Computed values

Formula  Symmetry  Case  Functional  Remark  Result
Na3AgO2  Ibam  sodium-site calcium (Ca_Na), at (0, 0, 0.25) on Wyckoff site 4a, growth optimized to form this defect  r2SCAN with HSE06 band edges  further charges may be stable  formation energy with Fermi level at valence band top (charge 0) 2.38 eV
Ba2InGaO5  Imma  gallium-site magnesium (Mg_Ga), at the chemical potential limit most favorable to the defect  r2SCAN with HSE06 band edges  further charges may be stable  formation energy with Fermi level at valence band top (charge +1) 1.11 eV; formation energy with Fermi level at valence band top (charge -1) 1.19 eV
As2Se3  P-1  As on Se's site, site 2i at 0.23 0.38 0.24, in the growth that favours it most  r2SCAN+rVV10 with HSE06 band edges  -  formation energy with Fermi level at valence band top (charge +1) 0.56 eV; formation energy with Fermi level at valence band top (charge 0) 1.04 eV; formation energy with Fermi level at valence band top (charge -1) 1.94 eV
MgHgSn2P4  I-4  Mg on Hg's site, in the growth that favours it most  r2SCAN+rVV10 with HSE06 band edges  Its formation energy is below zero at every Fermi level, so either the crystal takes up this defect in bulk, or a competing phase that would limit it isn't listed  formation energy with Fermi level at valence band top (charge 0) -0.38 eV
quartz-type BAsO4  P3121  oxygen-site nitrogen (N_O), 6c site at fractional coordinates (0.13, 0.72, 0.29), growth optimized for forming this defect  r2SCAN with HSE06 band edges  -  formation energy with Fermi level at valence band top (charge +1) 2.86 eV; formation energy with Fermi level at valence band top (charge 0) 4.23 eV; formation energy with Fermi level at valence band top (charge -1) 7.57 eV
GaAl7N8  Cm  gallium-site vacancy (V_Ga), at the chemical potential limit most favorable to the defect  r2SCAN with HSE06 band edges  -  formation energy with Fermi level at valence band top (charge +3) 4.79 eV; formation energy with Fermi level at valence band top (charge -2) 11.81 eV; formation energy with Fermi level at valence band top (charge -3) 15.05 eV
AgZn2InTe4  I-42m  silver-site strontium (Sr_Ag), at the chemical potential limit most favorable to the defect  r2SCAN+rVV10 with HSE06 band edges  -  formation energy with Fermi level at valence band top (charge +1) 1.10 eV; formation energy with Fermi level at valence band top (charge -1) 3.74 eV
Cu2Ga2Se3S  C2  selenium antisite on the sulfur site (Se_S), at the chemical potential limit most favorable to the defect  r2SCAN with HSE06 band edges  -  formation energy with Fermi level at valence band top (charge 0) -0.03 eV
beta-Li3PO4  -  oxygen-site nitrogen (N_O), 4b position, fractional coordinates 0.21, 0.69, 0.4, optimal growth conditions for forming the defect  r2SCAN with HSE06 band edges  -  formation energy with Fermi level at valence band top (charge +1) 0.56 eV; formation energy with Fermi level at valence band top (charge 0) 2.07 eV; formation energy with Fermi level at valence band top (charge -1) 5.58 eV
RbIn5S8  C2/m  sulfur self-interstitial (S_i), at the chemical potential limit most favorable to the defect  r2SCAN with HSE06 band edges  further charges may be stable  formation energy with Fermi level at valence band top (charge +4) -2.19 eV; formation energy with Fermi level at valence band top (charge +3) -1.83 eV; formation energy with Fermi level at valence band top (charge +2) -1.50 eV; formation energy with Fermi level at valence band top (charge +1) -0.20 eV; formation energy with Fermi level at valence band top (charge 0) 0.80 eV; formation energy with Fermi level at valence band top (charge -2) 6.41 eV
CsTeSe3  P21/c  Se vacancy, site 4e at 0.35 0.01 0.71, in the growth that favours it most  r2SCAN+rVV10 with HSE06 band edges  further charges may be stable  formation energy with Fermi level at valence band top (charge +2) 1.18 eV; formation energy with Fermi level at valence band top (charge 0) 0.50 eV; formation energy with Fermi level at valence band top (charge -2) 1.87 eV
CdAs2  I4122  hydrogen interstitial (H_i), at the chemical potential limit most favorable to the defect  r2SCAN+rVV10 with HSE06 band edges  -  formation energy with Fermi level at valence band top (charge +1) 0.75 eV; formation energy with Fermi level at valence band top (charge 0) 1.68 eV; formation energy with Fermi level at valence band top (charge -1) 2.95 eV
In6TeO12  R-3  oxygen-site carbon (C_O), 18f site at (0.03, 0.18, 0.88), most favorable growth conditions for the defect  r2SCAN with HSE06 band edges  further charges may be stable  formation energy with Fermi level at valence band top (charge +4) -5.65 eV; formation energy with Fermi level at valence band top (charge 0) 5.42 eV
Cu2CdSiTe2S2  Fmm2  sulfur antisite on the tellurium site (S_Te), at the chemical potential limit most favorable to the defect  r2SCAN with HSE06 band edges  -  formation energy with Fermi level at valence band top (charge 0) 0.01 eV
C8H8Cu2N8  P21/c  nitrogen-site silicon (Si_N), Wyckoff 4e, x = 0.32, y = 0.04, z = 0.6, equilibrated with the competing phases the compound would decompose into  r2SCAN+rVV10 with HSE06 band edges  -  formation energy with Fermi level at valence band top (charge +1) 3.51 eV; formation energy with Fermi level at valence band top (charge 0) 4.48 eV; formation energy with Fermi level at valence band top (charge -1) 6.43 eV
BaTi2O5  Pnma  Ta on Ti's site, site 4c at 0.27 0.25 0.9, in the growth that favours it most  r2SCAN with HSE06 band edges  further charges may be stable  formation energy with Fermi level at valence band top (charge +1) -3.39 eV; formation energy with Fermi level at valence band top (charge 0) 0.63 eV